Simulation summary

formula; symmetry; theory; result
rhombohedral GaAlPAs; R3m, rhombohedral; SCAN0; "unit cell volume (hexagonal axes) 254.4 Å³; number of atoms in the cell 12"
trigonal SiGe₂; P3m1, trigonal; PET-OMAD-S (machine-learned potential); unit cell volume (Z = 4) 261.0 Å³
bixbyite-type Al₂O₃; -; r2SCAN; unit cell volume (80 atoms) 701.6 Å³
rock-salt VN; -; LDA; unit cell volume (8 atoms) 66.63 Å³
tetragonal ScNbO₄; P4̄m2, tetragonal; r2SCAN; unit cell volume (6 atoms) 63.36 Å³
hexagonal ThCo₂Ni₃; P6/mmm, hexagonal; r2SCAN; "unit cell volume 82.44 Å³; number of atoms in the cell 6; volume per atom 13.74 Å³"
monoclinic Ba₂NdFeO₅; P2₁/m, monoclinic; r2SCAN+U; "unit cell volume 310.5 Å³; number of atoms in the cell 18; volume per atom 17.25 Å³"
monoclinic Mg₃Zn₃S₂Te₃Se; Cm, monoclinic; PET-MAD-S 1.6 (machine-learned potential); unit cell volume (24 atoms) 632.3 Å³
Lu2Fe3Co; Pmna; r2SCAN; unit cell volume (12 atoms) 185.3 Å³
wurtzite CdTe; P63mc; PBEsol; "unit cell volume (Z = 2) 136.9 Å³; volume per atom 34.23 Å³"
triclinic NiV₁₁O₁₈; P1, triclinic; r2SCAN; "unit cell volume 297.6 Å³; number of formula units Z 1"
Nb2Ti2CN3; P2/m; r2SCAN; unit cell volume (Z = 1) 82.05 Å³
rhombohedral MgHg₄Se₃Te₂; R3m, rhombohedral; PET-OMat-S (machine-learned potential); unit cell volume (hexagonal axes, 30 atoms) 974.2 Å³
cubic VPtGa; F4̄3m, cubic; vdW-DF-C09; unit cell volume (Z = 4) 199.7 Å³
monoclinic Mg₃Zn₂Cd₃Te₈; Pm, monoclinic; PET-OMat-S (machine-learned potential); "unit cell volume 542.7 Å³; number of atoms in the cell 16"
monoclinic Cu₂In₂TeS₃; C2, monoclinic; r2SCAN+rVV10; "unit cell volume 366.7 Å³; number of formula units Z 2"
orthorhombic Zr₂AlC; Cmcm, orthorhombic; r2SCAN; "unit cell volume 278.3 Å³; number of atoms in the cell 16; volume per atom 17.40 Å³"
Sr2Cu2O5; Pbam; r2SCAN+D3(BJ); unit cell volume (Z = 2) 217.9 Å³
monoclinic HgBO₂; C2/c, monoclinic; r2SCAN+rVV10; unit cell volume (32 atoms) 470.7 Å³
orthorhombic Sr₂RhO₃; Immm, orthorhombic; r2SCAN; "unit cell volume 179.9 Å³; number of formula units Z 2; volume per atom 14.99 Å³"
monoclinic Ru₂Rh; C2/c, monoclinic; HSE06; "unit cell volume (12 atoms) 159.1 Å³; volume per atom 13.26 Å³"
GaN; -; rMS-RPBEl; unit cell volume (4 atoms) 46.25 Å³
Mg3HgSe4; P-43m; r2SCAN; unit cell volume (8 atoms) 216.3 Å³
rhombohedral Sr₃Cr₂C₈; R3̄m, rhombohedral; PBEsol; unit cell volume (hexagonal axes, Z = 3) 552.4 Å³